Calculated properties

Calculations on BaCaN4 (C2) (-2% biaxial strain in the (001) plane) with DFT (r2SCAN) yield a wavenumber of the lowest-lying optical phonon at the Brillouin zone centre (negative if imaginary) of 122.9 cm-1.
With r2SCAN+U, we obtain for BiCoO6RuSr (Pc) a formation energy per atom of -1.74 eV per atom.
With hybrid DFT (HSE06), we obtain for Co in place of Ni at the interface of NiSi(101) on Si(111) (1.95×10¹⁴ per cm²) (remark: an idealized interface; the same calculation in r2SCAN failed its lab check) an interfacial segregation energy relative to bulk NiSi of -0.17 eV and a dopant-induced shift of the electron Schottky barrier of 0.05 eV.
With HISS, we obtain for MgMnO8W2 (P2) (SL with (m, n) = (1, 1)) (remark: not the ground state) a hole conductivity effective mass (directional harmonic mean) of 2.164 m_e and a largest single-site spin moment (m_max) of 4.404 μB.
With hybrid DFT (HSE06), we obtain for AlBiCu2S4 (I-42m) a calculated band gap of 1.19 eV.
Calculations on CsNaPaS3 (P2_1/m) with r2SCAN+rVV10 yield a number of 5p electrons per cesium atom in filled states of 6.0, a barycentre of the filled part of the Cs 5p band referenced to the valence band edge Ev of -9.72 eV, a number of 6d electrons per protactinium atom in filled states of 2.4, a number of 5f electrons per protactinium atom in filled states of 1.8, a barycentre of the filled part of the Pa 5f band referenced to the valence band edge Ev of -1.29 eV and a number of 3p electrons per sulfur atom in filled states of 4.8.
Calculations on Bi3Ca5F (I4/mcm) with hybrid DFT (HSE06) yield a calculated minimum vertical gap between the valence and conduction bands of 0.42 eV and a calculated SOC-corrected band gap of 0.00 eV.
Calculations on N8ScZr6 (Fm-3m) with DFT (r2SCAN) yield a volumetric mass density of 6.25 g cm⁻³, an energy above the convex hull of competing phases of 28 meV per atom, an atomisation energy per atom of 6.99 eV per atom and a density of states at the Fermi level of 0.16 per eV per atom.
Calculations on Pt2Si (112) on top of Nb (110) with r2SCAN+rVV10 yield an interface separation energy of 4.23 J/m2, a minimum atom–atom distance between film and substrate of 2.68 Å and a Φ(Pt2Si) − Φ(Nb) of 0.612 eV.
With DFT (r2SCAN), we obtain for AsCa4OP (I4mm) a calcium phonon band centre of 181 cm-1, an arsenic phonon band centre of 129 cm-1, a phosphorus phonon band centre of 200 cm-1 and an oxygen phonon band centre of 359 cm-1.
Calculations on Ca2MnAs2 (Cmc21) with DFT (r2SCAN) yield a square root of the per-axis mean-square displacement (MSD) of Ca at 0 K of 0.054 Å, a square root of the per-axis mean-square displacement (MSD) of Mn at 0 K of 0.047 Å and a square root of the per-axis mean-square displacement (MSD) of As at 0 K of 0.043 Å.
Calculations on Ba2ZnN2 (I4/mmm) with r2SCAN with spin–orbit coupling (remark: The undoped crystal's own electrons and holes change the coefficient by 10 μV/K or more up to 10¹⁸ per cm³ at 600 K and up to 10¹⁹ at 900 K, and the second set's often at heavier doping and lower temperature too. Those values, of which some even have their sign reversed, hang on the gap, and on giving electrons and holes the same relaxation time. r2SCAN usually makes a gap too narrow. HSE06 gives these bands a gap of 1.21 eV) yield an intrinsic carrier conc. (T = 600 K) of 2.1e+17 per cm³ and an intrinsic carrier conc. (T = 900 K) of 4e+18 per cm³.